First-principles data

Compound & Space group & Functional & Remark & Result \\
\hline
AsNa6O8P & P23 & PBEsol & - & unit cell volume 215.6 Å³; number of atoms in the cell 16 \\
NaNb3O6 & Immm & r2SCAN+rVV10 & - & unit cell volume (Z = 4) 473.6 Å³ \\
Cd3Zn2S5 & Cm & HSE06 & - & unit cell volume 462.7 Å³; number of atoms in the cell 20 \\
CuPd2Sn4 & C2/m & PBEsol & - & unit cell volume (Z = 2) 284.6 Å³ \\
TiWO5 & Amm2 & PET-OMat-S (machine-learned potential) & - & unit cell volume (Z = 2) 188.2 Å³ \\
C6H21GaN3P & Cc & rVV10 & - & unit cell volume 1137 Å³; number of formula units Z 4 \\
Al2As3In & I-4m2 & GFN1-xTB (tight binding) & doubtful: it relaxed to a cell whose proportions differ from the given one's by over 8% & unit cell volume (Z = 2) 276.2 Å³; volume per atom 23.02 Å³ \\
SrCa2PSb & P4mm & HSE06 & - & unit cell volume 175.1 Å³; number of formula units Z 1 \\
CsLaSeTe & R3m & PET-OMat-S (machine-learned potential) & - & unit cell volume (hexagonal axes, Z = 3) 484.0 Å³ \\
Ge2SbTe2Se & Pm & r2SCAN+rVV10 & - & unit cell volume 344.1 Å³; number of atoms in the cell 12 \\
CrGdO6Te & P-31c & r2SCAN+U & - & unit cell volume (Z = 2) 226.3 Å³ \\
CuPt-ordered AlAs2Ga & - & r2SCAN+rVV10 & - & unit cell volume (hexagonal axes) 271.3 Å³; number of atoms in the cell 12; volume per atom 22.61 Å³ \\